Calculated properties

When CaPdSn<sub>2</sub> [Cmcm] is calculated with DFT (r2SCAN), the volume is 23.2 A^3/atom. When interstitial H in MgGeO3 [Pbca] (in the growth that favours it most) is calculated with r²SCAN with HSE06 band edges, the defect formation energy with E<sub>F</sub> halfway between the VBM and CBM is 0.18 eV. We ran r²SCAN with HSE06 band edges on Mg on Ga's site in GaAlP2 [P-4m2] and found that its (0/1-) CTL above the VBM is 0.06 eV and its (0/1-) CTL below the CBM is 2.23 eV. When Sm<sub>2</sub>MnGa<sub>6</sub> [Fm-3m] is calculated with DFT (r2SCAN), the average on-site IFC (Sm) is 114 N/m, the average on-site IFC (Mn) is 147 N/m and the average on-site IFC (Ga) is 102 N/m. We ran HSE06 + spin-orbit coupling on mobile holes (h⁺) in α-beryllium iodide and found that its peak τ-scaled power factor σS²/τ at 300 K under the constraint abs(S) ≥ 100 μV K⁻¹ is 5.1 ×10¹⁰ W/(m K² s). When ordered Mg<sub>0.5</sub>Cd<sub>0.5</sub>Te<sub>0.5</sub>Se<sub>0.5</sub> [R3m] is calculated with r²SCAN and r²SCAN+rVV10, the largest linear electro-optic coefficient is 2.98 pm/V, the largest product of the cubed refractive index and the Pockels coefficient is 39.8 pm/V and the largest electro-optic n³r normalised to the permittivity along the field is 4.66 pm/V. We ran r²SCAN+rVV10 on Pm-3n V3Sb(100) on Cmc21 Cs2S3(010) and found that its closest atomic contact across the interface is 2.12 angstrom and its interfacial dipole is 1.32 eV. We ran r²SCAN with HSE06 band edges on O<sub>i</sub> in ordered Ba<sub>0.5</sub>Sr<sub>0.5</sub>O [R-3m] and found that its emission FWHM at 300 K for hole capture in charge state -2 is 0.61 eV. When tetrachlorosilane (SiCl<sub>4</sub>) [P2<sub>1</sub>/c] is calculated with r²SCAN+rVV10, the E above hull is 0.0 meV atom⁻¹, the cohesive energy E<sub>c</sub> is 3.51 eV per atom and the calculated density is 2.06 g cm⁻³. As measured, SiCl4 (phase not stated) has a density of 1.9 g/cm³ (176 K). When IrRh<sub>2</sub>Ni<sub>2</sub>Al<sub>5</sub> (11-20) [R3m] (d<sub>slab</sub> = 4.2 Å) is calculated with N12, the density of states within about 0.2 eV of the Fermi energy is 0.537 states/eV per atom. When P<sub>Ga</sub> in CuAu-ordered GaAs<sub>0.5</sub>P<sub>0.5</sub> (Δμ at the growth limit of lowest defect ΔH<sub>f</sub>) is calculated with r²SCAN with HSE06 band edges, the defect formation energy with E<sub>F</sub> halfway between the VBM and CBM is 2.14 eV. When BaInAl [I4/mmm] is calculated with DFT-PBEsol, the lowest optical phonon frequency at Γ (imaginary shown as negative) is 59.84 cm⁻¹.